Simulation summary

crystal, symmetry, method, result
RuNiSi4, No. 166, MACE-MPA-0 (machine-learned potential), "unit cell volume (hexagonal axes, 18 atoms) 258.7 Å³"
Li5Ta24Se49, No. 156, r2SCAN+rVV10, unit cell volume 1740 Å³; number of formula units Z 1
CBr3F, Pnma, HSE06+D3, unit cell volume 522.0 Å³; number of formula units Z 4
Sb3S4, No. 12, rev-vdW-DF2, unit cell volume (Z = 2) 340.3 Å³; volume per atom 24.31 Å³
(NH4)2NaAlF6, Fm-3m, DFT (r2SCAN), unit cell volume 585.4 Å³; number of formula units Z 4
W5Se2, No. 139, HSE06+D3(BJ), unit cell volume 229.4 Å³; number of formula units Z 2
InTaO4, No. 115, DFT-PBEsol, unit cell volume 66.91 Å³; number of atoms in the cell 6
Pb3O4, Pbam, hybrid DFT (HSE06), unit cell volume (Z = 2) 244.6 Å³; volume per atom 17.47 Å³
Ta2V2C3, No. 160, DFT (r2SCAN), "unit cell volume (hexagonal axes, Z = 3) 233.0 Å³"
AgCuWSe4, No. 23, r2SCAN+D4, unit cell volume 355.5 Å³; number of formula units Z 2
AgGa, Pnma, DFT (r2SCAN), unit cell volume 139.6 Å³; number of atoms in the cell 8
Y5Th3B20, P1, DFT (r2SCAN), unit cell volume 359.2 Å³; number of atoms in the cell 28; volume per atom 12.83 Å³
Pd2ZrGa, No. 225, hybrid DFT (HSE06), unit cell volume (16 atoms) 263.4 Å³
FeRuP3, No. 20, r2SCAN+rVV10, unit cell volume 286.6 Å³; number of atoms in the cell 20
HfZrNbTe6, P3m1, DFT (LDA), unit cell volume 238.5 Å³; number of atoms in the cell 9; volume per atom 26.50 Å³
ZnGeAsP, No. 24, DFT-PBEsol, unit cell volume (16 atoms) 336.7 Å³